Task: estimate the r²SCAN result for Al3LiSb2Si in P3m1.
Answer: unit-cell volume (Z = 1) 169.0 Å³

Task: estimate the r2SCAN+SOC result for AgGa2Rh3 in P2/m.
Answer: unit cell volume (6 atoms) 85.05 Å³ and volume per atom 14.18 Å³

Q: What does r2SCAN+rVV10 give for F2O in Imm2?
A: The unit cell volume (6 atoms) is 83.34 Å³.

Q: What does r²SCAN give for Sr2OTe in I-42d?
A: The volume of the unit cell (Z = 4) is 460.6 Å³.

Q: What does r²SCAN give for Co3RuO8 in Immm?
A: The volume of the conventional unit cell is 215.8 Å³ and the number of atoms in the cell is 24.

Q: What does LDA give for Ca2SSe2Sn in Imm2?
A: The unit-cell volume is 292.4 Å³ and the number of atoms in the cell is 12.

Q: What does HSE06 give for lutetium aluminum garnet (Al5Lu3O12)?
A: The unit cell volume (160 atoms) is 1688 Å³.

Task: estimate the PBE result for CsCl-type AlNi.
Answer: cell volume V 24.21 Å³ and number of formula units Z 1

Task: estimate the PET-OMat-S (machine-learned potential) result for N2NbTa in P-62m.
Answer: volume of the conventional unit cell 132.4 Å³ and number of atoms in the cell 12

Q: What does LDA give for AuCuHfZn in F-43m?
A: The volume of the unit cell (Z = 4) is 241.5 Å³.

Task: estimate the SG4 result for CaRhAl4Si2 in P4/mmm.
Answer: conventional cell volume 140.5 Å³ and number of atoms in the cell 8

Q: What does LDA give for TlI-type ClTl?
A: The unit cell volume is 220.2 Å³ and the number of atoms in the cell is 8.